Computed values

Within r2SCAN+SOC, BaLi2AlS4 (space group I222) is found to have a formation energy of -1.52 eV per atom.
YZrRe<sub>2</sub>Os<sub>2</sub> (space group P3m1) was studied in r²SCAN, where its formation energy equals -0.35 eV per atom.
Within r²SCAN, Os<sub>2</sub>Sn<sub>3</sub> (space group Pbcn) is found to have a formation energy of 0.20 eV per atom.
Na<sub>2</sub>MgGeO<sub>4</sub> (space group Pc) was studied in HSE06, where its formation energy equals -2.09 eV per atom.
Cs<sub>2</sub>NbOF<sub>5</sub> (space group I4mm) was studied in optB88-vdW (remark: doubtful: it includes the strain energy of another functional's geometry), where its formation energy equals -3.24 eV per atom.
Within SevenNet-l3i5 (machine-learned potential), ScTiAg<sub>4</sub> (space group P4/mmm) is found to have a formation energy of -0.12 eV per atom.
Within revTPSS, Na<sub>2</sub>GeBr<sub>2</sub>Cl<sub>2</sub> (space group Cmmm) is found to have a formation energy of -1.34 eV per atom.
Cu<sub>5</sub>InAl<sub>4</sub> (space group P4/mmm) was studied in GGA-PBEsol, where its formation energy equals -0.10 eV per atom.